Computed values

La2Ni4ZnSn3 (P-4m2) by r2SCAN => mean Bader charge (La) 1.53 e, mean Bader charge (Ni) -0.58 e, mean Bader charge (Zn) -0.02 e, mean Bader charge (Sn) -0.24 e
hexagonal La₂O₃ (P3̄m1, no. 164), Pd atom occupying a La lattice site by r2SCAN with HSE06 band edges (remark: further charges may be stable) => transition level above valence band (+3/+2) 0.83 eV, transition level below conduction band (+3/+2) 4.46 eV, transition level above valence band (+2/+1) 0.85 eV, transition level below conduction band (+2/+1) 4.44 eV, transition level above valence band (+1/-1) 1.49 eV, transition level below conduction band (+1/-1) 3.80 eV